DFT results

When Tb2Ti3Si4 (space group P4_12_12, tetragonal) is calculated with r²SCAN, the Curie point with 4f moments omitted is 108 K, the MFA critical temperature neglecting the 4f magnetic moments is 134 K, the Curie-Weiss temperature Θ_CW (4f moments not included) is 134 K and the width of the magnon spectrum is 64 meV.